First-principles data

| Crystal | Space group | System | Theory | Remark | Formation energy [eV] |
|---|---|---|---|---|---|
| HfPd2Au | P4/mmm, no. 123 | neutral Hf antisite on the Au site (HfAu), supercell size: 32 atoms, reference: pure elements | MS-B86bl | doubtful: it includes the strain energy of another functional's geometry | 0.30 |
| Ni3Pt2Be4 | I4/mmm, no. 139 | neutral vacant Pt site (VPt), platinum chemical potential at its upper limit | r2SCAN | - | 1.74 |
| Ba2Ti2O5 | P4/mmm, no. 123 | neutral Ba antisite on the Ti site (BaTi), supercell size: 36 atoms, reference: pure elements | PBEsol | - | 2.21 |
| Ca2RhPt3 | R-3m | neutral Ca vacancy, 24-atom cell, from the pure elements | HSE06 | doubtful: it includes the strain energy of another functional's geometry | 2.80 |
| Sc2PBi | R3m | neutral Bi interstitial, 28-atom cell, from the pure elements | N12 | doubtful: it includes the strain energy of another functional's geometry | -0.06 |
| NbRhP | Pnma, no. 62 | neutral O interstitial defect (O_{i}), supercell size: 24 atoms, reference: pure elements | HSE06 | doubtful: it includes the strain energy of another functional's geometry | -0.08 |
| W3TeO12 | P1, no. 1 | neutral vacant O site (VO), oxygen chemical potential at its upper limit | r2SCAN | - | 1.83 |
| Sr4Zr4O11 | P1 | neutral Sr vacancy (site 1 of 4), 38-atom cell, from the pure elements | r²SCAN+D3(BJ) | doubtful: it includes the strain energy of another functional's geometry | 2.62 |
| Sr2Cu3O5 | Cmmm, no. 65 | neutral vacant Sr site (VSr), strontium chemical potential at its upper limit | r2SCAN | - | 7.35 |
| Ti3InO | Cmcm | neutral Ti-on-In antisite, 30-atom cell, from the pure elements | MACE-MPA-0 (machine-learned potential) | - | 0.20 |
| Mn2CoAl | F-43m, no. 216 | neutral vacant Mn site (VMn), Wyckoff position 4a at (0, 0, 0), Mn-rich limit | r2SCAN | - | 0.88 |
| TiVAl2 | P4/mmm, no. 123 | neutral vacant vanadium site (Va_{V}), supercell size: 36 atoms, reference: pure elements | MACE-MPA-0 (machine-learned potential) | - | 1.43 |
| Pt4GeSi | P4/mmm, no. 123 | neutral vacant Si site (VSi), supercell size: 24 atoms, reference: pure elements | HSE06 | doubtful: it includes the strain energy of another functional's geometry | 3.48 |
| Sr2Ga2Ge | C2/m | neutral Ge vacancy, 30-atom cell, from the pure elements | PBEsol | - | 2.02 |
| TiNb15 | Pm-3m, no. 221 | neutral vacant Nb site (VNb) (site 2 of 4), Nb-rich environment, 32 atoms per supercell | r2SCAN | - | 2.66 |
| ZrNb5N6 | P-6m2, no. 187 | neutral vacant Zr site (VZr), supercell size: 48 atoms, reference: pure elements | PET-OMAD-S (machine-learned potential) | - | 2.59 |
| Ba11In6O3 | I4/mcm | neutral Ba vacancy, site 16i at 0.13 0.13 0.25, Ba-rich | r2SCAN | - | 1.47 |
| Al4SiC4 | P63mc | neutral Si vacancy, Si-rich | r2SCAN | - | 6.75 |
| CeRu2P2 | I4/mmm, no. 139 | neutral vacant Ce site (VCe), supercell size: 25 atoms, reference: pure elements | r2SCAN | doubtful: it includes the strain energy of another functional's geometry | 3.22 |
| SnSi3C2Ge2 | P3m1, no. 156 | neutral vacant Sn site (VSn) (site 2 of 2), supercell size: 48 atoms, reference: pure elements | PBEsol | - | 0.23 |
| In2AlAs3 | P-3m1, no. 164 | neutral vacant As site (VAs) (next to 6 In), supercell size: 24 atoms, reference: pure elements | SevenNet-0 (machine-learned potential) | - | 0.40 |
| ZrSnS3Se | Pmn21, no. 31 | neutral Sn self-interstitial (Sn_{i}), supercell size: 24 atoms, reference: pure elements | r²SCAN+D3(BJ) | doubtful: the cells may differ in a second way, such as a distortion that only some of them made, so their differences needn't come from the stated change | -0.32 |
| Ca2AuZn4Si3 | P-4m2 | neutral Zn vacancy, site 2g at 0 0.5 0.86, Zn-rich | r2SCAN | - | 0.82 |
| TiWRu3Co3 | P-4m2, no. 115 | neutral Co antisite on the Ru site (CoRu) (next to 6 Co, 2 Ru, 2 Ti and 2 W), supercell size: 32 atoms, reference: pure elements | r2SCAN | - | 0.30 |